Computed values

## GeInO3 (space group P-31m, no. 162)
a thermal average over PBEsol's bands (fitted to HSE06's) results
HSE06 conductivity effective mass of electrons: 0.268 m0

## BeP2Sn (space group I-42d, no. 122), carriers: electrons
a thermal average over PBEsol's bands (fitted to HSE06's, with spin-orbit coupling) results
HSE06 conductivity effective mass of electrons: 0.342 m0

## beta-Mg2Si
a thermal average over PBEsol's bands (fitted to HSE06's) results
HSE06 conductivity effective mass of electrons: 0.276 m0